KInSn2Br6 (C2/c)
functional: r²SCAN+rVV10
hull distance: 53 meV per atom
cohesive energy of the solid: 2.95 eV atom⁻¹
theoretical density: 4.39 g/cm3
ΔH_f (incl. SOC): -1.005 eV atom⁻¹

FrCeTe2 (R-3m)
functional: r²SCAN+rVV10
remark: Two compounds that might be among its lowest competing phases, Fr3Ce11Te18 (structure by analogy, space group C2/m, with 32 atoms in its primitive cell) and FrCe3Te5 (structure by analogy, space group Pnma, with 36 atoms in its primitive cell), went uncalculated, so the energy above the hull may be too low
hull distance: 0.0 meV per atom